formula  symmetry  method  theoretical VBM–CBM gap [eV]
In5PAs4  Imm2  HSE03  0.41